First-principles data

Mg3Rh4Y in P4/mmm, #123 was studied in DFT (r2SCAN), where its reflectance (450 nm) equals 51 %, its reflectance (550 nm) equals 55 %, its reflectance (633 nm) equals 54 % and its reflectance (650 nm) equals 55 %.
Within DFT (r2SCAN), AgIrLa2 in Pnma, #62 is found to have a reflectance (450 nm) of 49 %, a reflectance (550 nm) of 49 %, a reflectance (633 nm) of 49 % and a reflectance (650 nm) of 50 %.
PPd8Sn2 in C2/m, #12 was studied in DFT (r2SCAN), where its reflectance (450 nm) equals 51 %, its reflectance (550 nm) equals 55 %, its reflectance (633 nm) equals 57 % and its reflectance (650 nm) equals 58 %.
Within DFT (r2SCAN), Cu3In2Pt3 in Pmmm, #47 is found to have a reflectance (450 nm) of 52 %, a reflectance (550 nm) of 59 %, a reflectance (633 nm) of 63 % and a reflectance (650 nm) of 64 %.
Within DFT (r2SCAN), SrMgNi8Sn4 in I422 is found to have a reflectance (450 nm) of 37 %, a reflectance (550 nm) of 43 %, a reflectance (633 nm) of 47 % and a reflectance (650 nm) of 48 %.
TaTe3 in Cmcm, #63 was studied in r2SCAN+rVV10, where its reflectance (450 nm) equals 47 %, its reflectance (550 nm) equals 42 %, its reflectance (633 nm) equals 42 % and its reflectance (650 nm) equals 41 %.
CrNiP in P-62m, #189 was studied in DFT (r2SCAN), where its reflectance (450 nm) equals 43 %, its reflectance (550 nm) equals 48 %, its reflectance (633 nm) equals 49 % and its reflectance (650 nm) equals 49 %.
Within DFT (r2SCAN), Ge2Mg2Rh in C2/m, #12 is found to have a reflectance (450 nm) of 48 %, a reflectance (550 nm) of 47 %, a reflectance (633 nm) of 52 % and a reflectance (650 nm) of 53 %.
Within DFT (r2SCAN), AgTa2O6 in P4/mmm is found to have a reflectance (450 nm) of 13 %, a reflectance (550 nm) of 10 %, a reflectance (633 nm) of 12 % and a reflectance (650 nm) of 11 %.
Within DFT (r2SCAN), NbTa3W in C2/m, #12 is found to have a reflectance (450 nm) of 49 %, a reflectance (550 nm) of 49 %, a reflectance (633 nm) of 49 % and a reflectance (650 nm) of 50 %.
Ga3In2Pd in P63/mmc, #194 was studied in DFT (r2SCAN), where its reflectance (450 nm) equals 80 %, its reflectance (550 nm) equals 83 %, its reflectance (633 nm) equals 83 % and its reflectance (650 nm) equals 83 %.
Pd15ScZn4 in P4/mmm, #123 was studied in DFT (r2SCAN), where its reflectance (450 nm) equals 57 %, its reflectance (550 nm) equals 60 %, its reflectance (633 nm) equals 58 % and its reflectance (650 nm) equals 58 %.
Within DFT (r2SCAN), NScTi2Zn in P4/mmm, #123 is found to have a reflectance (450 nm) of 51 %, a reflectance (550 nm) of 50 %, a reflectance (633 nm) of 48 % and a reflectance (650 nm) of 48 %.
Ca2Ir2P in C2/c was studied in DFT (r2SCAN), where its reflectance (450 nm) equals 40 %, its reflectance (550 nm) equals 41 %, its reflectance (633 nm) equals 41 % and its reflectance (650 nm) equals 42 %.
Nb6Mo5Al in Immm was studied in DFT (r2SCAN), where its reflectance (450 nm) equals 56 %, its reflectance (550 nm) equals 60 %, its reflectance (633 nm) equals 63 % and its reflectance (650 nm) equals 64 %.
Within DFT (r2SCAN), Mg4Pt3 in R-3m, #166 is found to have a reflectance (450 nm) of 64 %, a reflectance (550 nm) of 63 %, a reflectance (633 nm) of 66 % and a reflectance (650 nm) of 66 %.
kagome metal KSb5V3 was studied in r2SCAN+rVV10, where its reflectance (450 nm) equals 40 %, its reflectance (550 nm) equals 40 %, its reflectance (633 nm) equals 43 % and its reflectance (650 nm) equals 43 %.
Within DFT (r2SCAN), CaGa3Pd4Sr2 in P-4m2, #115 is found to have a reflectance (450 nm) of 42 %, a reflectance (550 nm) of 54 %, a reflectance (633 nm) of 62 % and a reflectance (650 nm) of 63 %.
Within DFT (r2SCAN), Cu2La8Rh in C2/m, #12 is found to have a reflectance (450 nm) of 56 %, a reflectance (550 nm) of 64 %, a reflectance (633 nm) of 65 % and a reflectance (650 nm) of 65 %.
Within r2SCAN+rVV10, Ca3Ru in Cmcm, #63 is found to have a reflectance (450 nm) of 53 %, a reflectance (550 nm) of 57 %, a reflectance (633 nm) of 60 % and a reflectance (650 nm) of 61 %.
MoNZr in P4/nmm, #129 was studied in DFT (r2SCAN), where its reflectance (450 nm) equals 48 %, its reflectance (550 nm) equals 41 %, its reflectance (633 nm) equals 43 % and its reflectance (650 nm) equals 45 %.
Within DFT (r2SCAN), O4ScSr2 in I4/mmm, #139 is found to have a reflectance (450 nm) of 4 %, a reflectance (550 nm) of 7 %, a reflectance (633 nm) of 27 % and a reflectance (650 nm) of 26 %.
RuRhPt2 in I-4m2 was studied in DFT (r2SCAN), where its reflectance (450 nm) equals 77 %, its reflectance (550 nm) equals 78 %, its reflectance (633 nm) equals 79 % and its reflectance (650 nm) equals 80 %.
CaNiSn2 in Cmcm, #63 was studied in DFT (r2SCAN), where its reflectance (450 nm) equals 51 %, its reflectance (550 nm) equals 49 %, its reflectance (633 nm) equals 52 % and its reflectance (650 nm) equals 52 %.
Within DFT (r2SCAN), MgNi2Sn4 in R-3m, #166 is found to have a reflectance (450 nm) of 54 %, a reflectance (550 nm) of 59 %, a reflectance (633 nm) of 54 % and a reflectance (650 nm) of 52 %.
Within DFT (r2SCAN), La3RhIn5 in P-62m is found to have a reflectance (450 nm) of 53 %, a reflectance (550 nm) of 52 %, a reflectance (633 nm) of 55 % and a reflectance (650 nm) of 56 %.
Within DFT (r2SCAN), Co2HfSc in Fm-3m, #225 is found to have a reflectance (450 nm) of 50 %, a reflectance (550 nm) of 45 %, a reflectance (633 nm) of 42 % and a reflectance (650 nm) of 42 %.
Cr2MnCo in P4mm was studied in DFT (r2SCAN), where its reflectance (450 nm) equals 55 %, its reflectance (550 nm) equals 53 %, its reflectance (633 nm) equals 56 % and its reflectance (650 nm) equals 56 %.
Hg3CdH4 in Immm was studied in r2SCAN+rVV10, where its reflectance (450 nm) equals 43 %, its reflectance (550 nm) equals 43 %, its reflectance (633 nm) equals 34 % and its reflectance (650 nm) equals 32 %.
Within DFT (r2SCAN), NbScZn17 in R3m, #160 is found to have a reflectance (450 nm) of 57 %, a reflectance (550 nm) of 55 %, a reflectance (633 nm) of 56 % and a reflectance (650 nm) of 56 %.
Au2PdSn4 in C2/m, #12 was studied in DFT (r2SCAN), where its reflectance (450 nm) equals 73 %, its reflectance (550 nm) equals 72 %, its reflectance (633 nm) equals 71 % and its reflectance (650 nm) equals 71 %.
Within DFT (r2SCAN), AlLi2Pd in F-43m, #216 is found to have a reflectance (450 nm) of 70 %, a reflectance (550 nm) of 83 %, a reflectance (633 nm) of 87 % and a reflectance (650 nm) of 88 %.